First-principles data

amorphous SiO2, Te on Si's site, mean over sites
functional: HSE06
remark: this method failed its lab check; a learned potential made the glass; HSE06 spreads holes too much in silica
double donor level (+1/+2) above Ev: 0.35 eV
double donor level (+1/+2) below Ec: 7.14 eV
donor level (0/+1) above Ev: 1.21 eV
donor level (0/+1) below Ec: 6.28 eV
acceptor level (−1/0) above Ev: 5.80 eV
acceptor level (−1/0) below Ec: 1.69 eV

monoclinic Cu2CdGeTeSe3 (space group Cm, no. 8), N dopant on a Te site
functional: r2SCAN+rVV10 with HSE06 band edges
acceptor level (−1/0) above Ev: 0.04 eV
acceptor level (−1/0) below Ec: 0.76 eV

hexagonal Hf2N2Se (space group P63/mmc, no. 194), antisite Se on the N sublattice
functional: HSE06
donor level (0/+1) above Ev: 1.46 eV
donor level (0/+1) below Ec: 0.01 eV

monoclinic La5O2NS4 (space group C2/m, no. 12), F dopant on a S site, site 4i at 0.34 0 0.76
functional: HSE06
remark: further charges may be stable
donor level (0/+1) above Ev: 2.23 eV
donor level (0/+1) below Ec: 0.04 eV

orthorhombic Si2(CN2)N2 (space group Aea2, no. 41), Fe interstitial defect
functional: r2SCAN with HSE06 band edges
double donor level (+1/+2) above Ev: 1.89 eV
double donor level (+1/+2) below Ec: 3.89 eV
donor level (0/+1) above Ev: 3.09 eV
donor level (0/+1) below Ec: 2.68 eV
acceptor level (−1/0) above Ev: 3.54 eV
acceptor level (−1/0) below Ec: 2.23 eV

a-Al–O (40 at.% Al and 60 at.% O), C dopant on an Al site, mean over sites
functional: r2SCAN
remark: the same calculation in HSE06 failed its lab check; a learned potential made the glass
donor level (0/+1) above Ev: 3.03 eV
acceptor level (−1/0) above Ev: 2.33 eV
transition level (−1/+1) above Ev: 2.68 eV

monoclinic Tm4O4(BO3)Cl (space group P21/c, no. 14), B vacancy defect
functional: HSE06
remark: 4f levels left out
transition level (−3/−1) above Ev: 3.07 eV
transition level (−3/−1) below Ec: 3.46 eV

wurtzite AlN (space group P63mc), Pt on Al's site
functional: HSE06
double donor level (+1/+2) above Ev: 0.59 eV
double donor level (+1/+2) below Ec: 5.01 eV
donor level (0/+1) above Ev: 1.60 eV
donor level (0/+1) below Ec: 3.99 eV
acceptor level (−1/0) above Ev: 2.83 eV
acceptor level (−1/0) below Ec: 2.76 eV

chalcopyrite-ordered In0.5Ga0.5As, H interstitial defect
functional: HSE06
donor level (0/+1) above Ev: 0.86 eV
donor level (0/+1) below Ec: 0.00 eV

orthorhombic Rb2AgNbS4 (space group Fddd, no. 70), H interstitial defect
functional: HSE06
donor level (0/+1) above Ev: 1.82 eV
donor level (0/+1) below Ec: 1.31 eV
acceptor level (−1/0) above Ev: 2.30 eV
acceptor level (−1/0) below Ec: 0.83 eV

orthorhombic ordered Mg0.5Zn0.5Se (space group Pna21, no. 33), Zn vacancy defect
functional: r2SCAN+rVV10 with HSE06 band edges
remark: further charges may be stable
double acceptor level (−2/−1) above Ev: 1.54 eV
double acceptor level (−2/−1) below Ec: 1.58 eV

a-Zr–Al–O (18.2 at.% Zr, 18.2 at.% Al and 63.6 at.% O), Cu interstitial defect, mean over sites
functional: HSE06
remark: this method failed its lab check; a learned potential made the glass
transition level (−1/+1) above Ev: 4.33 eV
transition level (−1/+1) below Ec: 0.94 eV